Simulation summary

1. Ca2RhCu2 (Immm): r²SCAN imaginary part of the interband dielectric function at 3 eV 8.5, imaginary part of the interband dielectric function at 5 eV 4.0
2. Ni5Al (P-62m): r²SCAN imaginary part of the interband dielectric function at 0.5 eV 71, imaginary part of the interband dielectric function at 0.75 eV 48, imaginary part of the interband dielectric function at 1 eV 42, imaginary part of the interband dielectric function at 1.25 eV 32, imaginary part of the interband dielectric function at 1.5 eV 27, imaginary part of the interband dielectric function at 2 eV 19
3. RhMg2 (P-62m, No. 189): r²SCAN imaginary part of the interband dielectric function at 3 eV 12, imaginary part of the interband dielectric function at 5 eV 3.5
4. SrCaTiNbO6 (F-43m): r2SCAN+U imaginary part of the interband dielectric function at 3 eV 0.21, imaginary part of the interband dielectric function at 5 eV 3.9
5. Ac2PuN4 (I4/mmm): r²SCAN imaginary part of the interband dielectric function at 3 eV 5.9, imaginary part of the interband dielectric function at 5 eV 11
6. MnRuPdAl (F-43m): r²SCAN imaginary part of the interband dielectric function at 0.5 eV 55, imaginary part of the interband dielectric function at 0.75 eV 40, imaginary part of the interband dielectric function at 1 eV 31, imaginary part of the interband dielectric function at 1.25 eV 30, imaginary part of the interband dielectric function at 1.5 eV 24, imaginary part of the interband dielectric function at 2 eV 18
7. ZnAg4Ca5 (P4/mmm, No. 123): r²SCAN imaginary part of the interband dielectric function at 3 eV 4.7, imaginary part of the interband dielectric function at 5 eV 2.9
8. NiCoYGe2 (I-4m2, No. 119): r²SCAN imaginary part of the interband dielectric function at 3 eV 11, imaginary part of the interband dielectric function at 5 eV 8.9
9. GaNiSm (Pnma, No. 62): r²SCAN imaginary part of the interband dielectric function at 3 eV 12, imaginary part of the interband dielectric function at 5 eV 6.8
10. ZnMnN (R3m): r²SCAN imaginary part of the interband dielectric function at 0.5 eV 16, imaginary part of the interband dielectric function at 0.75 eV 25, imaginary part of the interband dielectric function at 1 eV 21, imaginary part of the interband dielectric function at 1.25 eV 18, imaginary part of the interband dielectric function at 1.5 eV 19, imaginary part of the interband dielectric function at 2 eV 16
11. AgCu3 (P21/m, No. 11): r²SCAN imaginary part of the interband dielectric function at 0.5 eV 60, imaginary part of the interband dielectric function at 0.75 eV 19, imaginary part of the interband dielectric function at 1 eV 8.3, imaginary part of the interband dielectric function at 1.25 eV 4.0, imaginary part of the interband dielectric function at 1.5 eV 2.5, imaginary part of the interband dielectric function at 2 eV 7.2
12. In4AuPt3Sr2 (P-4m2, No. 115): r²SCAN imaginary part of the interband dielectric function at 3 eV 6.4, imaginary part of the interband dielectric function at 5 eV 5.1
13. ZrCu4In (F-43m): r²SCAN imaginary part of the interband dielectric function at 3 eV 11, imaginary part of the interband dielectric function at 5 eV 12
14. CaRh2GaSn (P4/nmm): r²SCAN imaginary part of the interband dielectric function at 3 eV 7.4, imaginary part of the interband dielectric function at 5 eV 5.1
15. AlAg5Mg6 (Immm, No. 71): r²SCAN imaginary part of the interband dielectric function at 3 eV 4.9, imaginary part of the interband dielectric function at 5 eV 1.9
16. Ga5Ca3 (Cmcm, No. 63): r²SCAN imaginary part of the interband dielectric function at 0.5 eV 27, imaginary part of the interband dielectric function at 0.75 eV 23, imaginary part of the interband dielectric function at 1 eV 24, imaginary part of the interband dielectric function at 1.25 eV 24, imaginary part of the interband dielectric function at 1.5 eV 26, imaginary part of the interband dielectric function at 2 eV 27